First-principles data

1. C1 Mn3 Si1 (Cmcm, no. 63): r²SCAN CIELAB lightness L* 76, CIELAB a* -1, b* value 1, chroma in the CIE L*a*b* colour space 1
2. Ca1 La3 Mg2 (P4/mmm, no. 123): r²SCAN CIELAB lightness L* 82, CIELAB a* 2, b* value 6, chroma in the CIE L*a*b* colour space 6
3. Cu3SeS (Ama2): r²SCAN CIELAB lightness L* 45, CIELAB a* -7, b* value -8, chroma in the CIE L*a*b* colour space 10
4. Al4 Au3 Sr1 (P4/mmm, no. 123): r²SCAN CIELAB lightness L* 82, CIELAB a* 5, b* value 24, chroma in the CIE L*a*b* colour space 25